Calculations on p-type carriers in WO(P2O7) (space group C2/m) with HSE06 + spin-orbit coupling (remark: The holes are so heavy that they may hop rather than move in bands, which the calculation assumes) yield a 300 K Seebeck coefficient when doped to 1e+18 carriers per cubic centimeter of 740 μV K⁻¹, a 300 K Seebeck coefficient when doped to 1e+19 carriers per cubic centimeter of 542 μV K⁻¹, a 300 K Seebeck coefficient when doped to 1e+20 carriers per cubic centimeter of 342 μV K⁻¹ and a 300 K Seebeck coefficient when doped to 1e+21 carriers per cubic centimeter of 135 μV K⁻¹.

Calculations on electrons in TiFe (space group Pm-3m) with r2SCAN + spin-orbit coupling (remark: The undoped crystal's own electrons and holes change the coefficient by 10 μV/K or more up to 10²¹ per cm³ at 300 K, up to 10²¹ at 600 K and up to 10²¹ at 900 K, and the second set's often at heavier doping and lower temperature too. Those values, of which some even have their sign reversed, hang on the overlap, and on giving electrons and holes the same relaxation time. HSE06 gives these bands no gap) yield a 300 K Seebeck coefficient when doped to 1e+18 carriers per cubic centimeter of 4 μV K⁻¹, a 300 K Seebeck coefficient when doped to 1e+19 carriers per cubic centimeter of 4 μV K⁻¹, a 300 K Seebeck coefficient when doped to 1e+20 carriers per cubic centimeter of 4 μV K⁻¹ and a 300 K Seebeck coefficient when doped to 1e+21 carriers per cubic centimeter of 4 μV K⁻¹.

With HSE06 + spin-orbit coupling, we obtain for p-type carriers in SiAsTe3 (space group R-3) a 300 K Seebeck coefficient when doped to 1e+18 carriers per cubic centimeter of 552 μV K⁻¹, a 300 K Seebeck coefficient when doped to 1e+19 carriers per cubic centimeter of 354 μV K⁻¹, a 300 K Seebeck coefficient when doped to 1e+20 carriers per cubic centimeter of 158 μV K⁻¹ and a 300 K Seebeck coefficient when doped to 1e+21 carriers per cubic centimeter of 32 μV K⁻¹.

Calculations on p-type carriers in Sr2PtO3 (space group Immm) with r2SCAN + spin-orbit coupling (remark: The undoped crystal's own electrons and holes change the coefficient by 10 μV/K or more up to 10¹⁹ per cm³ at 600 K and up to 10²⁰ at 900 K, and the second set's often at heavier doping and lower temperature too. Those values, of which some even have their sign reversed, hang on the gap, and on giving electrons and holes the same relaxation time. r2SCAN usually makes a gap too narrow. HSE06 gives these bands a gap of 1.98 eV) yield a 300 K Seebeck coefficient when doped to 1e+18 carriers per cubic centimeter of 731 μV K⁻¹, a 300 K Seebeck coefficient when doped to 1e+19 carriers per cubic centimeter of 533 μV K⁻¹, a 300 K Seebeck coefficient when doped to 1e+20 carriers per cubic centimeter of 335 μV K⁻¹ and a 300 K Seebeck coefficient when doped to 1e+21 carriers per cubic centimeter of 138 μV K⁻¹.

Calculations on free carriers (electrons) in rock-salt PbTe with HSE06 + spin-orbit coupling yield a 300 K Seebeck coefficient when doped to 1e+18 carriers per cubic centimeter of -248 μV K⁻¹, a 300 K Seebeck coefficient when doped to 1e+19 carriers per cubic centimeter of -101 μV K⁻¹ and a 300 K Seebeck coefficient when doped to 1e+20 carriers per cubic centimeter of -40 μV K⁻¹.

Calculations on p-type carriers in Sr3Ge2B6O16 (space group P-1) with HSE06 + spin-orbit coupling (remark: The holes are so heavy that they may hop rather than move in bands, which the calculation assumes) yield a 300 K Seebeck coefficient when doped to 1e+18 carriers per cubic centimeter of 740 μV K⁻¹, a 300 K Seebeck coefficient when doped to 1e+19 carriers per cubic centimeter of 542 μV K⁻¹, a 300 K Seebeck coefficient when doped to 1e+20 carriers per cubic centimeter of 344 μV K⁻¹ and a 300 K Seebeck coefficient when doped to 1e+21 carriers per cubic centimeter of 150 μV K⁻¹.

Calculations on p-type carriers in Mg6SiO8 (space group Fm-3m) with HSE06 + spin-orbit coupling yield a 300 K Seebeck coefficient when doped to 1e+18 carriers per cubic centimeter of 802 μV K⁻¹, a 300 K Seebeck coefficient when doped to 1e+19 carriers per cubic centimeter of 603 μV K⁻¹, a 300 K Seebeck coefficient when doped to 1e+20 carriers per cubic centimeter of 405 μV K⁻¹ and a 300 K Seebeck coefficient when doped to 1e+21 carriers per cubic centimeter of 210 μV K⁻¹.

Calculations on p-type carriers in karrooite (MgTi2O5) with HSE06 + spin-orbit coupling yield a 300 K Seebeck coefficient when doped to 1e+18 carriers per cubic centimeter of 625 μV K⁻¹, a 300 K Seebeck coefficient when doped to 1e+19 carriers per cubic centimeter of 429 μV K⁻¹, a 300 K Seebeck coefficient when doped to 1e+20 carriers per cubic centimeter of 248 μV K⁻¹ and a 300 K Seebeck coefficient when doped to 1e+21 carriers per cubic centimeter of 135 μV K⁻¹.

With HSE06 + spin-orbit coupling, we obtain for free carriers (electrons) in Na3Ga(HPO4)(PO4)(OH) (space group C2/m) a 300 K Seebeck coefficient when doped to 1e+18 carriers per cubic centimeter of -402 μV K⁻¹, a 300 K Seebeck coefficient when doped to 1e+19 carriers per cubic centimeter of -212 μV K⁻¹ and a 300 K Seebeck coefficient when doped to 1e+20 carriers per cubic centimeter of -68 μV K⁻¹.

Calculations on free carriers (electrons) in Ag2HfF6 (space group P-62m) with HSE06 + spin-orbit coupling yield a 300 K Seebeck coefficient when doped to 1e+18 carriers per cubic centimeter of -417 μV K⁻¹, a 300 K Seebeck coefficient when doped to 1e+19 carriers per cubic centimeter of -226 μV K⁻¹ and a 300 K Seebeck coefficient when doped to 1e+20 carriers per cubic centimeter of -75 μV K⁻¹.

With r2SCAN + spin-orbit coupling, we obtain for electrons in Cu2HgSiSe3S (space group Cm) (remark: The undoped crystal's own electrons and holes change the coefficient by 10 μV/K or more up to 10¹⁸ per cm³ at 600 K and up to 10¹⁹ at 900 K, and the second set's often at heavier doping and lower temperature too. Those values hang on the gap, and on giving electrons and holes the same relaxation time. r2SCAN usually makes a gap too narrow. HSE06 gives these bands a gap of 1.05 eV) a 300 K Seebeck coefficient when doped to 1e+18 carriers per cubic centimeter of -212 μV K⁻¹, a 300 K Seebeck coefficient when doped to 1e+19 carriers per cubic centimeter of -77 μV K⁻¹ and a 300 K Seebeck coefficient when doped to 1e+20 carriers per cubic centimeter of -53 μV K⁻¹.

Calculations on electrons in SrO2 (space group C2/c) with r2SCAN + spin-orbit coupling yield a 300 K Seebeck coefficient when doped to 1e+18 carriers per cubic centimeter of -581 μV K⁻¹, a 300 K Seebeck coefficient when doped to 1e+19 carriers per cubic centimeter of -383 μV K⁻¹, a 300 K Seebeck coefficient when doped to 1e+20 carriers per cubic centimeter of -190 μV K⁻¹ and a 300 K Seebeck coefficient when doped to 1e+21 carriers per cubic centimeter of -53 μV K⁻¹.

With HSE06 + spin-orbit coupling, we obtain for p-type carriers in HfZrO4 (space group P-4m2) a 300 K Seebeck coefficient when doped to 1e+18 carriers per cubic centimeter of 766 μV K⁻¹, a 300 K Seebeck coefficient when doped to 1e+19 carriers per cubic centimeter of 568 μV K⁻¹, a 300 K Seebeck coefficient when doped to 1e+20 carriers per cubic centimeter of 373 μV K⁻¹ and a 300 K Seebeck coefficient when doped to 1e+21 carriers per cubic centimeter of 191 μV K⁻¹.

Calculations on free carriers (electrons) in W2SeS3 (space group Pm) with HSE06 + spin-orbit coupling yield a 300 K Seebeck coefficient when doped to 1e+18 carriers per cubic centimeter of -495 μV K⁻¹, a 300 K Seebeck coefficient when doped to 1e+19 carriers per cubic centimeter of -302 μV K⁻¹, a 300 K Seebeck coefficient when doped to 1e+20 carriers per cubic centimeter of -136 μV K⁻¹ and a 300 K Seebeck coefficient when doped to 1e+21 carriers per cubic centimeter of -63 μV K⁻¹.

With r2SCAN + spin-orbit coupling, we obtain for p-type carriers in LiGaCl4 (space group P21/c) (remark: The holes are so heavy that they may hop rather than move in bands, which the calculation assumes) a 300 K Seebeck coefficient when doped to 1e+18 carriers per cubic centimeter of 731 μV K⁻¹, a 300 K Seebeck coefficient when doped to 1e+19 carriers per cubic centimeter of 533 μV K⁻¹, a 300 K Seebeck coefficient when doped to 1e+20 carriers per cubic centimeter of 338 μV K⁻¹ and a 300 K Seebeck coefficient when doped to 1e+21 carriers per cubic centimeter of 161 μV K⁻¹.

Calculations on holes in tetragonal Ru2Si3 (space group P-4c2) with r2SCAN + spin-orbit coupling (remark: The undoped crystal's own electrons and holes change the coefficient by 10 μV/K or more up to 10¹⁸ per cm³ at 600 K and up to 10¹⁹ at 900 K, and the second set's often at heavier doping and lower temperature too. Those values hang on the gap, and on giving electrons and holes the same relaxation time. HSE06 gives these bands a gap of 0.87 eV) yield a 300 K Seebeck coefficient when doped to 1e+18 carriers per cubic centimeter of 398 μV K⁻¹, a 300 K Seebeck coefficient when doped to 1e+19 carriers per cubic centimeter of 208 μV K⁻¹, a 300 K Seebeck coefficient when doped to 1e+20 carriers per cubic centimeter of 70 μV K⁻¹ and a 300 K Seebeck coefficient when doped to 1e+21 carriers per cubic centimeter of 44 μV K⁻¹.